Computed values

Q: What does PBE0 give for Pb8Ge7RuF48 (space group P-1)?
A: The theoretical density is 5.12 g/cm3 and the energy relative to competing phases is -2 meV atom⁻¹.

Task: estimate the r²SCAN+rVV10 result for As13Sb31Se56 glass (at.%) (remark: a learned potential made the glass).
Answer: mass per unit volume 5.07 g/cm3

Q: What does r²SCAN+U give for Ca2FeIrO6 double perovskite?
A: The theoretical density is 6.20 g/cm3 and the energy relative to competing phases is 3 meV atom⁻¹.

Q: What does r²SCAN+rVV10 give for (TiO2)0.61(HfO2)0.31(PbO)0.08 glass (remark: a learned potential made the glass)?
A: The mass per unit volume is 6.23 g/cm3.

Task: estimate the r²SCAN result for InSb2Se4I (space group C2/m).
Answer: theoretical density 4.56 g/cm3, energy relative to competing phases 23 meV atom⁻¹ and cohesive energy (E_coh) 2.78 eV per atom

Q: What does r²SCAN give for ScHf6TaGe16 (space group C2)?
A: The theoretical density is 9.65 g/cm3, the energy relative to competing phases is 28 meV atom⁻¹, the cohesive energy (E_coh) is 5.12 eV per atom and the density of states at the Fermi energy is 0.28 per eV per atom.

Q: What does rev-vdW-DF2 give for Ga4TeS3 (space group Pm) (P1 order with 39% unlike pairs)?
A: The theoretical density is 4.301 g/cm3, the ⟨dNN⟩ is 2.402 Å, the length of lattice vector a is 6.452 Å, the cell length b is 3.752 Å, the lattice parameter c is 8.289 Å and the β (conventional cell) is 104.8 °.

As measured, CdF2 (Fm-3m) has a density of 6.33 g/cm³ (298 K) and a cohesive energy of 3.32 eV per atom (heats of formation).
Task: estimate the r²SCAN+rVV10 result for fluorite CdF2 (space group Fm-3m).
Answer: theoretical density 6.45 g/cm3, energy relative to competing phases -869 meV atom⁻¹ and cohesive energy (E_coh) 3.53 eV per atom

Q: What does r²SCAN give for GeRuO4 (space group Cmmm) (no spin)?
A: The theoretical density is 6.59 g/cm3, the cohesive energy (E_coh) is 4.97 eV per atom and the density of states at the Fermi energy is 0.382 per eV per atom.

Task: estimate the r²SCAN result for SrAl12O19 (space group P63/mmc).
Answer: theoretical density 4.03 g/cm3, energy relative to competing phases -5 meV atom⁻¹ and cohesive energy (E_coh) 6.41 eV per atom

Q: What does r²SCAN give for Zn5O4 (space group Pc)?
A: The theoretical density is 5.91 g/cm3, the energy relative to competing phases is 28 meV atom⁻¹, the cohesive energy (E_coh) is 3.51 eV per atom and the density of states at the Fermi energy is 0.04 per eV per atom.

Q: What does r²SCAN give for Ba2SrH4Cl2 (space group I4/mmm)?
A: The theoretical density is 3.81 g/cm3, the energy relative to competing phases is 13 meV atom⁻¹ and the cohesive energy (E_coh) is 3.42 eV per atom.

Task: estimate the r²SCAN result for Ni4Pd11ZnSe2 (space group P4/mmm).
Answer: theoretical density 10.21 g/cm3, energy relative to competing phases 47 meV atom⁻¹ and cohesive energy (E_coh) 4.04 eV per atom

Task: estimate the r²SCAN+rVV10 result for Zr2TiN3 (space group Immm).
Answer: theoretical density 6.72 g/cm3, energy relative to competing phases 65 meV atom⁻¹, cohesive energy (E_coh) 7.16 eV per atom and density of states at the Fermi energy 0.37 per eV per atom

Q: What does r²SCAN+rVV10 give for Hf0.58Si0.42O1.825N0.117 glass (remark: a learned potential made the glass)?
A: The density (d) is 6.421 g/cm3, the elastic modulus (E) is 121.454 GPa, the average coordination number of the cations is 5.244, the mean bond length is 1.957 Å and the per-atom formation energy is -3.237 eV per atom.

Q: What does r²SCAN+rVV10 give for (TiO2)0.417(SiO2)0.393(Nb2O5)0.19 glass (remark: a learned potential made the glass)?
A: The mass per unit volume is 3.34 g/cm3.